ScVO4 [Cmcm], at 600 K; r2SCAN; phonon frequency below which 50% of the heat is carried: 88 1/cm; phonon frequency below which 90% of the heat is carried: 318 1/cm
MgNiSiO<sub>4</sub> [Pnma], temperature: 300 K; r²SCAN+U; phonon frequency below which 50% of the heat is carried: 89 1/cm; phonon frequency below which 90% of the heat is carried: 204 1/cm
Sr<sub>7</sub>Os<sub>4</sub>O<sub>19</sub> [C2/m], temperature: 600 K; r2SCAN; phonon frequency below which 50% of the heat is carried: 51 1/cm; phonon frequency below which 90% of the heat is carried: 233 1/cm
CoPdTeO<sub>6</sub> [P-31c], temperature: 300 K; r²SCAN+U; phonon frequency below which 50% of the heat is carried: 79 1/cm; phonon frequency below which 90% of the heat is carried: 195 1/cm
Ba<sub>2</sub>TeSe [R-3m], temperature: 300 K; r²SCAN+rVV10; phonon frequency below which 50% of the heat is carried: 51 1/cm; phonon frequency below which 90% of the heat is carried: 88 1/cm
La<sub>2</sub>YScO<sub>6</sub> [P2<sub>1</sub>/c], temperature: 600 K; r2SCAN; phonon frequency below which 50% of the heat is carried: 50 1/cm; phonon frequency below which 90% of the heat is carried: 225 1/cm
BaMn(SO4)2 [R-3], at 300 K; r²SCAN+U; phonon frequency below which 50% of the heat is carried: 53 1/cm; phonon frequency below which 90% of the heat is carried: 149 1/cm
CaSnTeO<sub>6</sub> [P312], temperature: 600 K; r2SCAN; phonon frequency below which 50% of the heat is carried: 78 1/cm; phonon frequency below which 90% of the heat is carried: 196 1/cm
InGaAlSb<sub>3</sub> [Imm2], temperature: 600 K; r²SCAN+rVV10; phonon frequency below which 50% of the heat is carried: 33 1/cm; phonon frequency below which 90% of the heat is carried: 81 1/cm
alpha-TiNBr [Pmmn], at 600 K; r²SCAN+rVV10; phonon frequency below which 50% of the heat is carried: 83 1/cm; phonon frequency below which 90% of the heat is carried: 504 1/cm
YScSe<sub>3</sub> [Pnma], temperature: 600 K; r2SCAN; phonon frequency below which 50% of the heat is carried: 45 1/cm; phonon frequency below which 90% of the heat is carried: 171 1/cm
Ba<sub>2</sub>BiAlO<sub>6</sub> [Fm-3m], temperature: 600 K; r2SCAN; phonon frequency below which 50% of the heat is carried: 77 1/cm; phonon frequency below which 90% of the heat is carried: 291 1/cm